{"compound": "Ba2TiVS6", "space_group": "No. 164", "method": "r2SCAN", "energy above hull [meV/atom]": 28, "cohesive energy [eV/atom]": 4.90, "density [g/cm³]": 4.15}
{"compound": "YCu3Co4O12", "space_group": "No. 204", "method": "r2SCAN+U", "remark": "One compound that might be among its lowest competing phases, Cu5Co19O32 (structure by analogy, space group R3m, with 56 atoms in its primitive cell), went uncalculated, so the energy above the hull may be too low", "energy above hull [meV/atom]": 13}
{"compound": "Cu2(NO3)4·5H2O", "space_group": "C2/c", "method": "r2SCAN+U+rVV10", "energy above hull [meV/atom]": 0.0, "density [g/cm³]": 2.57, "experiment": "Cu(NO3)2(H2O)2.5 (alloy, C2/c): density = 2.38 g/cm³ (single crystal, X-ray density, X-ray diffraction)"}
{"compound": "NaBa2TcH6", "space_group": "No. 225", "method": "r2SCAN", "energy above hull [meV/atom]": 0.0, "cohesive energy [eV/atom]": 3.05, "density [g/cm³]": 4.90}
{"compound": "CuZnSnO4", "space_group": "No. 74", "method": "r2SCAN+U", "energy above hull [meV/atom]": 24, "density [g/cm³]": 6.41, "formation energy with spin-orbit coupling [eV/atom]": -1.537}
{"compound": "C18H22CoN4O16", "space_group": "No. 2", "method": "r2SCAN+rVV10", "energy above hull [meV/atom]": 428, "cohesive energy [eV/atom]": 4.63, "density [g/cm³]": 1.70}
{"compound": "AcBrClF", "space_group": "No. 160", "method": "r2SCAN+rVV10", "energy above hull [meV/atom]": 30, "cohesive energy [eV/atom]": 5.18, "density [g/cm³]": 5.57, "formation energy with spin-orbit coupling [eV/atom]": -3.297}
{"compound": "K3YTa2O8", "space_group": "No. 164", "method": "r2SCAN", "energy above hull [meV/atom]": 59, "cohesive energy [eV/atom]": 6.14, "density [g/cm³]": 4.71, "formation energy with spin-orbit coupling [eV/atom]": -2.902}
{"compound": "ZnCo(HPO3)2·5H2O", "space_group": "P-1", "method": "r2SCAN+U", "energy above hull [meV/atom]": 12, "density [g/cm³]": 2.32}
{"compound": "SrLaAgSeS2", "space_group": "No. 63", "method": "r2SCAN+rVV10", "energy above hull [meV/atom]": 67, "cohesive energy [eV/atom]": 4.88, "density [g/cm³]": 5.10}
{"compound": "KPrGeS4", "space_group": "No. 4", "method": "r2SCAN+rVV10", "remark": "4f levels left out", "energy above hull [meV/atom]": 0.0, "density [g/cm³]": 3.48}
{"compound": "Na3NpBr6", "space_group": "No. 14", "method": "r2SCAN+U", "energy above hull [meV/atom]": 33, "density [g/cm³]": 4.22}
{"compound": "CsPN2", "space_group": "C2/c", "method": "r2SCAN", "energy above hull [meV/atom]": 0.0, "cohesive energy [eV/atom]": 4.09, "density [g/cm³]": 4.02}
{"compound": "Ce4US10", "space_group": "No. 87", "method": "r2SCAN", "energy above hull [meV/atom]": 39, "cohesive energy [eV/atom]": 5.38, "density [g/cm³]": 5.30, "formation energy with spin-orbit coupling [eV/atom]": -1.994}
{"compound": "Ba2Mg7F18", "space_group": "No. 2", "method": "r2SCAN", "energy above hull [meV/atom]": 0.0, "cohesive energy [eV/atom]": 5.10, "density [g/cm³]": 3.98}
{"compound": "SrVMoO6", "space_group": "No. 1", "method": "r2SCAN+U", "energy above hull [meV/atom]": 94, "density [g/cm³]": 4.49}